[HISS] Zr₄Ir₄Si₃Ge in Pm, ε_[100] = -4.5%, uniaxial (remark: doubtful: the cells may be in different spin or electronic states, so their differences needn't come from the stated change): electronic density of states near the Fermi level (within about 0.4 eV) = 0.407 states/eV per atom, strain energy = 34.47 meV atom⁻¹, uniaxial stress (tension positive) = -14.41 GPa